First-principles data

Li<sub>2</sub>ZnSiSe<sub>4</sub> in I-4
functional: r²SCAN
electron effective mass for density of states calculations: 1.0 m_0
electron effective density of states (Nc) at 300 K: 2.7e+19 cm⁻³
gap to the next-higher conduction band: 0.05 eV
effective mass of a hole (m*<sub>h</sub>): 1.2 m_0
hole density-of-states effective mass: 2.4 m_0
effective valence band density of states (300 K): 9.2e+19 cm⁻³

Cs<sub>2</sub>Li<sub>2</sub>SiO<sub>4</sub>(001) in P-1
functional: r²SCAN
E<sub>surf</sub>: 0.30 J/m²

Zn<sub>4</sub>SSePo<sub>2</sub> in I-42m
functional: HSE
hole effective mass (harmonic mean over directions): 0.175 m_0

Bi<sub>2</sub>CuO<sub>4</sub> in I4cm
functional: r²SCAN
calculated smallest direct gap: 1.49 eV
calculated band gap with SOC: 1.38 eV
expt.: Bi2CuO4 (phase not stated): band gap 1.5 eV (photocathode material)

marcasite-type RuTe2 in Pnnm
functional: r²SCAN
G-modulus: 75.7 GPa
Young's modulus: 186 GPa
Poisson coefficient: 0.23
crystal density: 8.53 g/cm3
bulk modulus (K): 115 GPa
A<sub>U</sub>: 0.41
expt.: RuTe2 (pyrite, Pa-3): density 9.066 g/cm³

Na<sub>3</sub>YBr<sub>6</sub> in P2<sub>1</sub>/c
functional: r²SCAN+rVV10
vibrational free energy at 50 K: 18 meV/atom
vibrational free energy at 100 K: 11 meV/atom
vibrational free energy at 200 K: -19 meV/atom
vibrational free energy at 298 K: -61 meV/atom
vibrational free energy at 600 K: -232 meV/atom
vibrational free energy at 1000 K: -519 meV/atom

P4/nmm BiOI(001) on I41/amd ZrSiO4(110)
functional: r²SCAN+rVV10 with HSE06 band edges
valence band offset (BiOI relative to ZrSiO<sub>4</sub>): 2.40 eV
conduction band offset (BiOI relative to ZrSiO<sub>4</sub>): -2.08 eV

BaAg<sub>2</sub>Bi<sub>2</sub>O<sub>6</sub> in C2/m
functional: r²SCAN
mean atomic volume: 20.2 A^3/atom

half-Heusler LiAlGe, antisite Li on the Al sublattice
functional: DD-RSH-CAM
acceptor level (0/−) above E<sub>v</sub>: 0.02 eV
acceptor level (0/−) below E<sub>c</sub>: 0.34 eV
double acceptor level (−/2−) above E<sub>v</sub>: 0.08 eV
double acceptor level (−/2−) below E<sub>c</sub>: 0.28 eV

MgBi<sub>2</sub> in Cmcm
functional: r²SCAN+rVV10
ρλ along the worst axis: 31.0 ×10⁻¹⁶ Ω m²

Hf4CuN2 in Cmcm
functional: r²SCAN
interband contribution to ε<sub>2</sub> at 3 eV: 12
interband contribution to ε<sub>2</sub> at 5 eV: 7.1

Ti<sub>5</sub>Ga<sub>2</sub>C<sub>3</sub> in R-3m
functional: r²SCAN
density of states at the Fermi energy: 0.29 per eV per atom